Simulation summary

r2SCAN predicts that LaIn(PO4)2 in P-3, #147 has a pressure derivative of the band gap of 31.5 meV/GPa, a computed derivative of the band gap with respect to ln V of -1.30 eV, a computed V(∂Eg^dir/∂V) of -1.64 eV and a bulk modulus B of 41.2 GPa. r2SCAN predicts that Ga(SO4)F in C2/c, #15 has a pressure derivative of the band gap of 117 meV/GPa, a computed derivative of the band gap with respect to ln V of -8.09 eV, a computed V(∂Eg^dir/∂V) of -8.09 eV and a bulk modulus B of 69.1 GPa. r2SCAN gives Li2CdGeO4 in Pmn21 a pressure derivative of the band gap of 19.4 meV/GPa, a computed derivative of the band gap with respect to ln V of -1.52 eV, a computed V(∂Eg^dir/∂V) of -1.88 eV and a bulk modulus B of 78.3 GPa. r2SCAN gives Th3PN3 in R-3, #148 a pressure derivative of the band gap of -16.9 meV/GPa, a computed derivative of the band gap with respect to ln V of 1.80 eV and a bulk modulus B of 106 GPa. r²SCAN+U predicts that CuCo2(AsO4)2 in P-1, #2 has a pressure derivative of the band gap of 8.8 meV/GPa, a computed derivative of the band gap with respect to ln V of -0.62 eV, a computed V(∂Eg^dir/∂V) of -0.69 eV, a log-log slope of magnetic moment versus volume of 0.05 and a bulk modulus B of 70.4 GPa. r²SCAN+rVV10 gives Ca2Sb2S5 in P21/c a pressure derivative of the band gap of -102 meV/GPa, a computed derivative of the band gap with respect to ln V of 3.88 eV, a computed V(∂Eg^dir/∂V) of 3.90 eV and a bulk modulus B of 37.9 GPa. r2SCAN predicts that Ba7Ge(BO3)6 in R-3, #148 has a pressure derivative of the band gap of 74.8 meV/GPa, a computed derivative of the band gap with respect to ln V of -5.34 eV, a computed V(∂Eg^dir/∂V) of -5.65 eV and a bulk modulus B of 71.4 GPa. r²SCAN+U predicts that chromium(II) phosphate in P-1, #2 has a pressure derivative of the band gap of -86.7 meV/GPa, a computed derivative of the band gap with respect to ln V of 4.77 eV, a log-log slope of magnetic moment versus volume of 0.07 and a bulk modulus B of 55.0 GPa.